Simulation summary

* AlRuY₂ (P4/mmm): revTPSS energy of formation -0.38 eV/atom
* ScZn₃Zr (Cmcm): r²SCAN states at the Fermi level per eV per atom of its element (Sc 3d) 1.23, states at the Fermi level per eV per atom of its element (Zr 4d) 1.59, states at the Fermi level per eV per atom of its element (Zn 3d) 0.021
* InPtTm (P-62m): r²SCAN electron phonon coupling lambda 0.52, three lowest branches share of lambda 24 %, superconducting temperature without 4f moments 0.89 K, superconducting temperature anisotropic without 4f moments 0.92 K, superconducting temperature by McMillan's formula without 4f moments 1.0 K, superconducting temperature by Allen and Dynes formula without 4f moments 1.0 K
* Mg8AgZn2 (Immm): r²SCAN interband ε2 (0.5 eV) 103, interband ε2 (0.75 eV) 45, interband ε2 (1 eV) 28, interband ε2 (1.25 eV) 42, interband ε2 (1.5 eV) 51, interband ε2 (2 eV) 25
* Ba₃GeO₅ (P4/ncc): r²SCAN static permittivity 19.1
* AlCdCuTe₃ (Cm), Mg_Cu: r²SCAN+rVV10 with HSE06 band edges transition level above valence band (+1/0) 1.49 eV, transition level below conduction band (+1/0) 0.02 eV
* BaCaO₇Pa₂ (I-4m2): r²SCAN r2SCAN gap without the coupling 3.56 eV
* AlPS2Se2 (P1): DD-r²SCANH calculated band gap 2.95 eV
* Ni₃PtW (Cm): SCAN calculated band gap 0.00 eV
* AgFMoO₃ (P2₁/m): r²SCAN energy above hull 0.0 meV/atom, cohesive energy 4.80 eV/atom, density 5.32 g/cm³
* Y₀.₂₅Sc₀.₇₅AlO₃ (Pnma), substitutionally disordered alloy: HSE calculated band gap with spin-orbit coupling 6.56 eV, calculated least direct gap 6.77 eV, calculated gap bowing 1.45 eV
* ordered Rb₁.₅K₀.₅PdAs (Pm): r²SCAN+rVV10 mean Bader charge (Rb) 0.71 e, mean Bader charge (K) 0.75 e, mean Bader charge (Pd) -0.46 e, mean Bader charge (As) -0.98 e